Simulation summary

Task: estimate the HSE06+D3 result for iodine trichloride (space group P-1) (P = 6 GPa).
Answer: longest distance from I to its first shell of neighbours 2.337 Å and change in volume -28.55 %